First-principles data

| formula | symmetry | theory | remark | result |
|---|---|---|---|---|
| RuSbO4 | P21/c | DFT-r2SCAN | - | rate of change of the band gap with pressure -3.2 meV/GPa; calculated volumetric deformation potential of the energy gap 0.73 eV; calculated change in the smallest direct energy gap per unit volumetric strain 0.27 eV; d ln μ/d ln V of the magnetic moment μ 0.66; bulk modulus of elasticity 226 GPa |
| NbOsSb | F-43m | DFT-r2SCAN | - | rate of change of the band gap with pressure -5.4 meV/GPa; calculated volumetric deformation potential of the energy gap 1.05 eV; bulk modulus of elasticity 196 GPa |
| alpha-titanium nitride bromide | Pmmn | r2SCAN+rVV10 | - | rate of change of the band gap with pressure -4.4 meV/GPa; calculated volumetric deformation potential of the energy gap 0.14 eV; calculated change in the smallest direct energy gap per unit volumetric strain 0.14 eV; bulk modulus of elasticity 31.7 GPa |
| MoSCl | F-43m | DFT-r2SCAN | - | rate of change of the band gap with pressure 23.5 meV/GPa; calculated volumetric deformation potential of the energy gap -1.53 eV; calculated change in the smallest direct energy gap per unit volumetric strain -1.37 eV; bulk modulus of elasticity 65.0 GPa |
| δ-lanthanum metaborate | - | DFT-r2SCAN | - | rate of change of the band gap with pressure 42.6 meV/GPa; calculated volumetric deformation potential of the energy gap -7.81 eV; calculated change in the smallest direct energy gap per unit volumetric strain -7.81 eV; bulk modulus of elasticity 183 GPa |
| TiMnCoSi | F-43m | DFT-r2SCAN | - | rate of change of the band gap with pressure 6.0 meV/GPa; calculated volumetric deformation potential of the energy gap -1.45 eV; calculated change in the smallest direct energy gap per unit volumetric strain -0.76 eV; bulk modulus of elasticity 239 GPa |
| MnGeF6 | P21/c | r2SCAN+U | - | rate of change of the band gap with pressure 5.6 meV/GPa; calculated volumetric deformation potential of the energy gap -0.13 eV; calculated change in the smallest direct energy gap per unit volumetric strain -0.14 eV; d ln μ/d ln V of the magnetic moment μ -0.01; bulk modulus of elasticity 23.9 GPa |
| Li4NiRuO6 | C2 | r2SCAN+U | - | rate of change of the band gap with pressure 3.1 meV/GPa; calculated volumetric deformation potential of the energy gap -0.34 eV; calculated change in the smallest direct energy gap per unit volumetric strain -0.23 eV; d ln μ/d ln V of the magnetic moment μ 0.28; bulk modulus of elasticity 112 GPa |
| Sc2Se2S | C2/m | DFT-r2SCAN | - | rate of change of the band gap with pressure -74.7 meV/GPa; calculated volumetric deformation potential of the energy gap 3.84 eV; calculated change in the smallest direct energy gap per unit volumetric strain 3.28 eV; bulk modulus of elasticity 51.4 GPa |
| samarium orthochromite | Pnma | r2SCAN+U | 4f levels left out; 4f moments left out | rate of change of the band gap with pressure 5.5 meV/GPa; calculated volumetric deformation potential of the energy gap -1.11 eV; calculated change in the smallest direct energy gap per unit volumetric strain -1.42 eV; d ln μ/d ln V of the magnetic moment μ 0.25; bulk modulus of elasticity 200 GPa |
| Ba2ZnAs2 | Cmc21 | r2SCAN+rVV10 | - | rate of change of the band gap with pressure 19.5 meV/GPa; calculated volumetric deformation potential of the energy gap -0.68 eV; calculated change in the smallest direct energy gap per unit volumetric strain -1.29 eV; bulk modulus of elasticity 34.8 GPa |
| Y2InSbO7 | Imma | DFT-r2SCAN | - | rate of change of the band gap with pressure 33.4 meV/GPa; calculated volumetric deformation potential of the energy gap -5.91 eV; calculated change in the smallest direct energy gap per unit volumetric strain -5.91 eV; bulk modulus of elasticity 177 GPa |